Within DFT-r2SCAN, orthorhombic barium lanthanum copper telluride (BaLaCuTe3) in Pnma, #62 is found to have a smallest zone-centre mode Grüneisen parameter γi (ω > 50 cm⁻¹) of 0.54, a Gruneisen parameter of the highest-frequency Gamma-point phonon of 0.64, a pressure coefficient dν/dP of the highest optical mode at Γ of 2.99 cm⁻¹ per GPa, a highest zone-centre vibrational wavenumber excluding the longitudinal-optical (LO) shift of 160 cm-1, a dω/dP of the highest-frequency Raman mode of 2.99 cm⁻¹ per GPa and a bulk modulus under hydrostatic pressure of 34 GPa.